Computed values

We ran r2SCAN on a B2 LuZn(111) slab (space group #221) and found that its electron work function is 3.4 eV.
We ran r2SCAN+rVV10 on Y2RhBi intermetallic (space group #11) and found that its unscreened Drude ħω_p is 1.98 eV, its smallest principal Drude plasma energy ħω_p is 1.15 eV, its lowest plasmon frequency is 13.54 eV, its solar absorptivity of the opaque material is 50 %, its visible light transmission (VLT) through a 10 nm film is 28 % and its width of the energy range where the principal components of Re ε differ in sign is 0.00 eV.
We ran r2SCAN on Li8TaNb7O24 (space group R3) and found that its hull distance is 0.0 meV/atom, its cohesive energy per atom is 6.16 eV/atom, its density ρ is 4.99 g/cc, its energy of formation including the spin-orbit interaction is -2.815 eV/atom and its E_coh (SOC) is 6.13 eV/atom.
We ran r2SCAN on a randomly substituted solid solution of Y0.267Sc0.733Se (space group #225) and found that its alloy mixing energy E_mix is 13.2 meV/atom, its mixing enthalpy interaction parameter is 0.135 eV per shared site, its density ρ is 5.28 g/cc and its V/V_Vegard − 1 is 0.4 %.
When C15H12BrFN2O4 (space group P1) is calculated with r2SCAN+rVV10, the E_f is -0.1 eV/atom.
We ran r2SCAN on Mg8RhZn2 (space group C2/m) and found that its main component Vzz of the EFG tensor at Rh is -2.28 ×10²¹ V/m², its Rh-site field-gradient asymmetry parameter is 0.08, its main component Vzz of the EFG tensor at Zn is 2.62 ×10²¹ V/m², its Zn-site field-gradient asymmetry parameter is 0.52, its Zn NQCC (absolute value) is 7.73 MHz and its highest zero-field quadrupole resonance frequency of the Zn nuclei is 2.21 MHz.
When C2GeSi5 (space group #38) is calculated with HSE06, the calculated band gap Eg is 0.0 eV.
We ran r2SCAN on C substituting for O (next to 2 Mg and 2 Ti) in karrooite (MgTi2O5) (space group Cmcm) (1 in 30) and found that its ΔE_sub is 9.1 eV.
When calcium aluminum vanadium oxide (Ca2AlVO6) (space group #14) is calculated with HSE06, the calculated min. direct gap is 3.03 eV and the calculated Eg (with SOC) is 2.99 eV.
When cinnabar (mercury sulfide) (+2.25% [0001]/[1-100] shear strain) is calculated with HSE06+D3, the mean nearest-neighbour (NN) spacing is 2.365 Å, the distance from sulfur to the closest atom in its first coordination shell is 2.360 Å and the longest S–neighbour distance in the first coordination sphere is 2.370 Å.
When Zr3Cu2Al4 intermetallic (space group #12) is calculated with r2SCAN, the N(EF) is 0.45 per eV per atom.
When Zr2TiIn intermetallic (space group #12) is calculated with r2SCAN, the N(EF) is 0.81 per eV per atom.
When KNiO2 (space group C2/m) (temperature: 300, mass of: K, mass: 156.0) is calculated with Boltzmann equation in the hybrid HSE06, with K's mass set to 156 (remark: without scattering by spins), the average lattice thermal conductivity at 300 K from the Boltzmann transport equation (HSE06, mass of one element changed) is 6.23 W m⁻¹ K⁻¹, the largest eigenvalue of the κl tensor at 300 K (Peierls–Boltzmann equation, HSE06, mass of one species rescaled) is 15.57 W m⁻¹ K⁻¹, the lattice thermal conductivity along the least conductive direction at 300 K (BTE, HSE06, atomic mass of one element changed) is 1.24 W m⁻¹ K⁻¹, the κph along the most conductive direction divided by κph along the least conductive at 300 K (Peierls–Boltzmann equation, HSE06, one element's mass artificially changed) is 12.58, the average isotopically pure lattice thermal conductivity at 300 K (BTE, HSE06, atomic mass of one element changed) is 6.45 W m⁻¹ K⁻¹ and the a-axis lattice thermal conductivity at 300 K (BTE, HSE06, atomic mass of one element modified) is 1.89 W m⁻¹ K⁻¹.
We ran PET-OMat-S (machine-learned potential) on BrCsIK (space group #160) and found that its E_f is -1.8 eV/atom.
We ran r2SCAN on Ir2RhAl3 intermetallic (space group #65) (+2% equibiaxial strain in (001), other strain components zero) and found that its calculated band gap Eg is 0.0 eV.
We ran GW (G0W0 from r2SCAN) on magnesium zinc selenide (Mg3ZnSe4) (space group #215) and found that its calculated min. direct gap is 4.04 eV, its quasi-particle pole strength at the valence band top is 0.79, its quasiparticle weight at the conduction band minimum is 0.82, its calculated Eg (with SOC) is 3.92 eV and its calculated min. direct gap (incl. SOC) is 3.92 eV.
When Al replacing Zn (Al_Zn) in magnesium mercury zinc sulfide (Mg2HgZnS4) (space group #121) is calculated with r2SCAN with HSE06 band edges (remark: further charges may be stable), the number of singly occupied orbitals in the +1 charge state is 0.00 and the number of singly occupied orbitals in the 0 charge state is 1.
When YPt2Pd (space group P4/mmm) is calculated with HSE06, the C13 is 127.8 GPa, the C33 is 237.8 GPa, the C44 is 86.03 GPa, the Poisson's ratio (Voigt–Reuss–Hill average) is 0.307, the longitudinal sound velocity vl (polycrystalline) is 4.305 km/s and the speed of sound (shear waves, polycrystal) is 2.270 km/s.
We ran r2SCAN+rVV10 on tin bismuth telluride (Sn2Bi2Te5) (space group #164) and found that its hole effective mass mh* harmonically averaged over directions is 0.192 m_0.
We ran r2SCAN with independent particles and r2SCANh's gap, where absorption reaches 1 per μm on sodium lanthanum oxide (Na3LaO3) (space group #221) (gap: own, wavelength: 589, thickness: 500) and found that its optical absorption edge taken at α = 1 μm⁻¹ is 2.24 eV.
When a F vacancy (V_F) in F2O3Te2 (space group #2) (most favourable growth environment for this defect, position 2i, (x, y, z) = (0.39, 0.8, 0.52)) is calculated with r2SCAN+rVV10 with HSE06 band edges (remark: further charges may be stable), the E_form (EF at midgap) is 0.72 eV.
We ran r2SCAN on aluminum antimonate (AlSbO4) (space group #109) and found that its hull distance is 0.0 meV/atom, its cohesive energy per atom is 5.23 eV/atom, its density ρ is 5.76 g/cc and its energy of formation including the spin-orbit interaction is -2.307 eV/atom.
When Ta2RuPt intermetallic (space group #12) is calculated with r2SCAN, the n(Ta 5d) per atom summed over filled states is 3.9, the centroid of the occupied Ta 5d PDOS (EF = 0) is -2.90 eV, the n(Ru 4d) per atom summed over filled states is 7.3, the centroid of the occupied Ru 4d PDOS (EF = 0) is -2.90 eV, the n(Pt 5d) per atom summed over filled states is 8.8 and the centroid of the occupied Pt 5d PDOS (EF = 0) is -4.43 eV.
When an Au vacancy (V_Au) in Y3Au3Bi4 intermetallic (space group #220) (under the most favorable growth conditions for the defect) is calculated with r2SCAN+rVV10 with HSE06 band edges, the E_form (EF at midgap) is 0.56 eV.